First-principles data

Within r2SCAN meta-GGA, AlCo<sub>6</sub>Si (P4/mmm) is found to have a volume of 10.9 Å³/atom.
A sulfur vacancy (V<sub>S</sub>) in IrSbS (Pbca) was studied in r²SCAN with HSE06 band edges, where its transition level above valence band (0/-1) equals 1.79 eV and its transition level below conduction band (0/-1) equals 0.29 eV.
Within r2SCAN meta-GGA, PdCoZr<sub>4</sub>P<sub>2</sub> (Pm) is found to have a bulk modulus of 152 GPa.
The (2-1-12) facet of BaGeTeO<sub>6</sub> (P312) was studied in r2SCAN meta-GGA, where its surface energy equals 0.86 J/m2.